formula	symmetry	functional	tensile strain at the peak stress [%]	ideal tensile strength along c [GPa]
Ta<sub>2</sub>Ga<sub>5</sub>	P4/mbm, no. 127	r2SCAN	16	21.1